First-principles data

crystal  symmetry  method  remark  result
tetragonal Ba₂SrSn₂O₇  I4/mmm  rigid-ion Morse (force field)  -  conventional cell volume (24 atoms) 363.1 Å³
Zr2Au4Mg3  P-3m1  PET-MAD-S 1.6 (machine-learned potential)  -  conventional cell volume (9 atoms) 173.3 Å³
hexagonal V₄GaSnC₂  P6̄m2  AM05  -  conventional cell volume 99.21 Å³; number of formula units Z 1
hexagonal cuprous cyanide  P6mm  PBEsol+D3(BJ)  doubtful: it relaxed to a cell whose proportions differ from the given one's by over 8%  conventional cell volume (3 atoms) 40.67 Å³
cubic Na₃Li₅O₄  P4̄3m  MACE-MPA-0 (machine-learned potential)  -  conventional cell volume 130.6 Å³; number of formula units Z 1
rhombohedral ordered Cd₀.₂Zn₀.₈Se₀.₄Te₀.₆  R3m  r2SCAN meta-GGA  -  conventional cell volume (hexagonal axes, 30 atoms) 823.0 Å³
hexagonal YPt₄B  P6/mmm  DFT (PBEsol)  -  conventional cell volume (12 atoms) 190.2 Å³
Ba3MgIr2O9  P63/mmc  DFT (PBEsol)  -  conventional cell volume 399.0 Å³; number of atoms in the cell 30
trigonal Fe₂Pt₇  P3̄1m  EAM (force field)  -  conventional cell volume 126.1 Å³; number of formula units Z 1
tetragonal K₂CuMnCl₆  I4/mmm  r2SCAN+U  -  conventional cell volume (20 atoms) 483.0 Å³; volume per atom 24.15 Å³
orthorhombic La₂Zn₂BN₃  Pmmn  r2SCAN meta-GGA  -  conventional cell volume 477.8 Å³; number of formula units Z 4; volume per atom 14.93 Å³
HfCuIn  P63/mmc  DFT (PBEsol)  -  conventional cell volume 106.4 Å³; number of atoms in the cell 6; volume per atom 17.73 Å³